{"compound": "tetragonal Ti2PtIn", "space_group": "P4/mmm, no. 123", "method": "r2SCAN meta-GGA", "unit-cell volume (Z = 1) [Å³]": 68.44, "volume per atom [Å³]": 17.11}
{"compound": "CsUO3Cl", "space_group": "C2/m", "method": "r2SCAN meta-GGA", "unit-cell volume (Z = 4) [Å³]": 661.7, "volume per atom [Å³]": 27.57}